ScZr₃P₄ (#13)
functional: DFT-r2SCAN
elastic stiffness C11: 234 GPa
elastic stiffness C12: 67.3 GPa
elastic stiffness C13: 95.4 GPa
elastic stiffness C22: 233 GPa
elastic stiffness C23: 93.0 GPa
elastic stiffness C33: 207 GPa

C8H10Br3Cu2NO2 (P-1)
functional: r2SCAN+rVV10
elastic stiffness C44: 9.4 GPa
elastic stiffness C55: 8.7 GPa
elastic stiffness C66: 6.8 GPa
elastic stiffness C14: 4.8 GPa
elastic stiffness C15: -4.0 GPa
elastic stiffness C16: -4.5 GPa

Mn6(PO4)4·H2O (Cc)
functional: r2SCAN+U
elastic stiffness C11: 178 GPa
elastic stiffness C12: 70.4 GPa
elastic stiffness C13: 70.3 GPa
elastic stiffness C22: 164 GPa
elastic stiffness C23: 82.5 GPa
elastic stiffness C33: 151 GPa

Mn2InO5 (Pbam)
functional: r2SCAN+U
elastic stiffness C11: 158 GPa
elastic stiffness C12: 168 GPa
elastic stiffness C13: 87.4 GPa
elastic stiffness C22: 301 GPa
elastic stiffness C23: 137 GPa
elastic stiffness C33: 362 GPa

TeO2 (C2)
functional: DFT-r2SCAN
elastic stiffness C46: 3.5 GPa

CuAlGeTe₄ (#82)
functional: r2SCAN+rVV10
elastic stiffness C11: 60.8 GPa
elastic stiffness C12: 30.6 GPa
elastic stiffness C13: 28.5 GPa
elastic stiffness C33: 58.5 GPa
elastic stiffness C44: 30.3 GPa
elastic stiffness C66: 34.7 GPa

Nb₃AuC (#63)
functional: DFT-r2SCAN
elastic stiffness C44: 37.2 GPa
elastic stiffness C55: 64.2 GPa
elastic stiffness C66: 107 GPa

Ba₇Nb(BO₃)₆ (#148)
functional: DFT-r2SCAN
elastic stiffness C11: 92.8 GPa
elastic stiffness C12: 34.8 GPa
elastic stiffness C13: 51.2 GPa
elastic stiffness C33: 133 GPa
elastic stiffness C44: 29.7 GPa
elastic stiffness C14: -2.7 GPa

Ba4Cu3SnO9 (Pm-3n)
functional: DFT-r2SCAN
elastic stiffness C11: 209 GPa
elastic stiffness C12: 80.0 GPa
elastic stiffness C44: 55.0 GPa

Cu₄Zn₃Ga₂ (#166)
functional: DFT-r2SCAN
elastic stiffness C11: 189 GPa
elastic stiffness C12: 94.6 GPa
elastic stiffness C13: 57.1 GPa
elastic stiffness C33: 222 GPa
elastic stiffness C44: 34.6 GPa
elastic stiffness C14: 29.9 GPa

Y₂AgSi₂ (#12)
functional: DFT-r2SCAN
elastic stiffness C46: 4.5 GPa

C₁₈H₂₀N₂Se₂ (#2)
functional: r2SCAN+rVV10
elastic stiffness C24: -0.4 GPa
elastic stiffness C25: -1.1 GPa
elastic stiffness C26: -4.0 GPa
elastic stiffness C34: 3.0 GPa
elastic stiffness C35: -4.5 GPa
elastic stiffness C36: -0.4 GPa

τ7-Fe₂Al₃Si₃
functional: DFT-r2SCAN
elastic stiffness C11: 289 GPa
elastic stiffness C12: 105 GPa
elastic stiffness C13: 78.8 GPa
elastic stiffness C22: 248 GPa
elastic stiffness C23: 86.3 GPa
elastic stiffness C33: 345 GPa

SrGe₂F₆ (#15)
functional: DFT-r2SCAN
elastic stiffness C44: 9.9 GPa
elastic stiffness C55: 9.6 GPa
elastic stiffness C66: 22.8 GPa
elastic stiffness C15: 2.2 GPa
elastic stiffness C25: -3.5 GPa
elastic stiffness C35: 6.0 GPa

Na₅Al(PO₄)₂F₂ (#147)
functional: DFT-r2SCAN
elastic stiffness C11: 145 GPa
elastic stiffness C12: 47.0 GPa
elastic stiffness C13: 43.3 GPa
elastic stiffness C33: 123 GPa
elastic stiffness C44: 42.9 GPa
elastic stiffness C14: 1.3 GPa

C13H17NO3 (P-1)
functional: r2SCAN+rVV10
elastic stiffness C11: 24.2 GPa
elastic stiffness C12: 9.2 GPa
elastic stiffness C13: 11.0 GPa
elastic stiffness C22: 19.2 GPa
elastic stiffness C23: 10.0 GPa
elastic stiffness C33: 20.4 GPa

GdScGe₂O₇ (#5)
functional: DFT-r2SCAN
elastic stiffness C11: 265 GPa
elastic stiffness C12: 93.8 GPa
elastic stiffness C13: 111 GPa
elastic stiffness C22: 166 GPa
elastic stiffness C23: 105 GPa
elastic stiffness C33: 198 GPa

VPt₆Ga (#123)
functional: DFT-r2SCAN
elastic stiffness C11: 347 GPa
elastic stiffness C12: 196 GPa
elastic stiffness C13: 198 GPa
elastic stiffness C33: 339 GPa
elastic stiffness C44: 97.7 GPa
elastic stiffness C66: 109 GPa

La2RhGa2 (C2/m)
functional: DFT-r2SCAN
elastic stiffness C46: -2.3 GPa

BaMg₂(PO₄)₂ (#148)
functional: DFT-r2SCAN
elastic stiffness C11: 218 GPa
elastic stiffness C12: 65.0 GPa
elastic stiffness C13: 38.6 GPa
elastic stiffness C33: 74.9 GPa
elastic stiffness C44: 49.6 GPa
elastic stiffness C14: -6.8 GPa

ZnC₂S₂O₆F₆ (zinc triflate) (#148)
functional: r2SCAN+rVV10
elastic stiffness C15: 0.6 GPa

AgGaSnTe₄ (#82)
functional: r2SCAN+rVV10
elastic stiffness C11: 42.3 GPa
elastic stiffness C12: 19.0 GPa
elastic stiffness C13: 27.0 GPa
elastic stiffness C33: 46.4 GPa
elastic stiffness C44: 23.2 GPa
elastic stiffness C66: 18.6 GPa

InSnSbS (#160)
functional: r2SCAN+rVV10
elastic stiffness C11: 78.7 GPa
elastic stiffness C12: 51.0 GPa
elastic stiffness C13: 15.7 GPa
elastic stiffness C33: 50.3 GPa
elastic stiffness C44: 22.7 GPa
elastic stiffness C14: -10.2 GPa

Rb₂CdP₂O₇ (#14)
functional: DFT-r2SCAN
elastic stiffness C46: -1.8 GPa